| compound | space group | case | functional | remark | result |
|---|---|---|---|---|---|
| C20H28N2O4 | P-1 | - | r2SCAN+rVV10 | - | elastic constant (C44) 12.4 GPa; elastic constant (C55) 5.8 GPa; elastic constant (C66) 11.2 GPa; elastic constant (C14) -2.7 GPa; elastic constant (C15) 3.9 GPa; elastic constant (C16) -1.8 GPa |
| EuAu | Pnma | - | r2SCAN meta-GGA | - | magnetisation 1.55 T; spin polarisation at Fermi level 35 % |
| Sb2OSe2 | P4/nmm | (100) face | r2SCAN+rVV10 | perhaps lowered by a distortion | surface energy 0.27 J/m2 |
| ZnBeGe2N4 | I-4 | at 300 K | r2SCAN meta-GGA | - | median free path (heat carriers) 200 nm; median speed (heat carriers) 4.2 km/s; median lifetime (heat carriers) 42 ps |
| La2ZrPt4Ge3 | P-4m2 | - | r2SCAN meta-GGA | - | mean Bader basin volume (La) 21.3 Å³; mean Bader basin volume (Zr) 14.6 Å³; mean Bader basin volume (Pt) 23.9 Å³; mean Bader basin volume (Ge) 16.5 Å³ |
| BPN3H9 | P21/c | - | r2SCAN+rVV10 | - | electron density of states mass 0.61 m_e; effective density of conduction states at 300 K 1.2e+19 per cm³; distance to the next conduction band 0.20 eV; hole mass 3.3 m_e; hole density of states mass 4.8 m_e; effective density of valence states at 300 K 2.7e+20 per cm³ |
| Mg2Sc2MoWO8 | C2/m | - | SevenNet-0 (machine-learned potential) | not the ground state; doubtful: it relaxed to a cell whose proportions differ from the given one's by over 8% | shear modulus (Hill average) 35.42 GPa; Young's modulus (Hill average) 96.32 GPa; highest zone-centre vibration of the computed cell 545.2 cm⁻¹; Poisson's ratio (Hill average) 0.359; longitudinal speed of sound in a polycrystal 5.569 km/s; transverse speed of sound in a polycrystal 2.608 km/s |
| Na2KPS4 | I-42m | - | SG4 | - | hole mass (harmonic mean over directions) 1.558 m_e; elastic constant C11 50.48 GPa; elastic constant C12 13.98 GPa; elastic constant C13 14.52 GPa; elastic constant C33 27.61 GPa |